CAM-B3LYP gives ordered Cd0.25Hg0.25Zn0.5Te (space group Pmm2, No. 25) (Pm-type order, 62% pairs of dissimilar atoms) (remark: doubtful: it includes the strain energy of another functional's geometry) a relative energy taking the Pm atomic ordering with 46% unlike-species pairs as zero of 1.524 meV/atom.